- TiW$_{2}$O$_{6}$ (space group P-1, #2): r2SCAN+U cell volume V 408.2 Å³, number of formula units Z 4
- Ga3AlP2Sb2 (space group R3m): SG4 unit cell volume (hexagonal axes) 580.2 Å³, number of formula units Z 3
- β-Al2TiO5 (space group Cmcm): r2SCAN unit-cell volume 324.8 Å³, number of atoms in the cell 32, volume per atom 10.15 Å³
- NbMnSi (space group P-62m, #189): WC cell volume (Z = 3) 121.8 Å³
- ThNi$_{8}$BeSi$_{4}$ (space group Ima2, #46): r2SCAN volume of the conventional unit cell 673.7 Å³, number of formula units Z 4
- rhombohedral LaCoO$_{3}$: r2SCAN cell volume V (hexagonal axes, Z = 6) 330.3 Å³, volume per atom 11.01 Å³
- SrY$_{3}$ (space group P-6m2, #187): r2SCAN volume of the conventional unit cell 149.4 Å³, number of formula units Z 1, volume per atom 37.34 Å³
- LiNi$_{2}$MnO$_{4}$ (space group Cmce, #64): r2SCAN+U unit-cell volume (Z = 4) 289.0 Å³
- In$_{5}$GaN$_{3}$As$_{3}$ (space group Cm, #8): PET-MAD-S 1.6 (machine-learned potential) volume of the unit cell 488.6 Å³, number of atoms in the cell 24
- Ta$_{4}$NbVN$_{6}$ (space group P-6, #174): PBEsol unit cell volume (12 atoms) 130.9 Å³
- MgZnGeSb$_{2}$ (space group P-6m2, #187): MACE-MPA-0 (machine-learned potential) volume of the conventional unit cell (Z = 2) 271.9 Å³
- RbBi$_{2}$Cl$_{7}$ (space group Cmmm, #65): r2SCAN+rVV10 unit-cell volume (20 atoms) 632.8 Å³, volume per atom 31.64 Å³
- La$_{3}$Ni$_{6}$Zn$_{5}$ (space group Immm, #71): r2SCAN conventional cell volume 472.1 Å³, number of formula units Z 2
- Sr2ClF3 (space group P-3m1): r2SCAN unit-cell volume 104.9 Å³, number of formula units Z 1
- K$_{2}$SrSnTe$_{4}$ (space group I-42m, #121): PET-MAD-S 1.6 (machine-learned potential) volume of the unit cell (Z = 2) 589.7 Å³, volume per atom 36.85 Å³
- Cu$_{2}$PdZn$_{4}$ (space group I4/mmm, #139): LDA unit cell volume 189.8 Å³, number of atoms in the cell 14, volume per atom 13.56 Å³